Simulation summary

compound, symmetry, functional, CIELAB lightness, CIELAB red-green coordinate a*, CIELAB yellow-blue coordinate b*, C* (CIELAB color)
Pt₆Ca₂BP, "Pmmn, orthorhombic", DFT-r2SCAN, 77, -1, 6, 6
GaMg₆O₈, "Fm3̄m, cubic", DFT-r2SCAN, 19, 8, -1, 8
SnAu₅Ca₆, "Immm, orthorhombic", DFT-r2SCAN, 84, 2, 33, 33
Pt₉YLa₂, "R3̄m, rhombohedral", DFT-r2SCAN, 80, 2, 4, 4